According to r2SCAN+D3(BJ), As2S3 (Pnma, no. 62) (remark: without LO-TO splitting) has a highest-frequency Γ mode without LO–TO splitting of 403 cm-1. At the PET-OMat-S (machine-learned potential) level, BiCa2Br (R-3m, no. 166) (uniaxial [0001] strain of -1%) (remark: without LO-TO splitting) shows a highest-frequency Γ mode without LO–TO splitting of 188 cm-1. According to PET-OMAD-S (machine-learned potential), HfPt2 (I4/mmm) (remark: without LO-TO splitting) has a highest-frequency Γ mode without LO–TO splitting of 155 cm-1. According to MACE-MPA-0 (machine-learned potential), ReRbO3Cl (P2_1/m, no. 11) (remark: doubtful: it relaxed to a cell whose proportions differ from the given one's by over 8%; without LO-TO splitting) has a highest-frequency Γ mode without LO–TO splitting of 974 cm-1.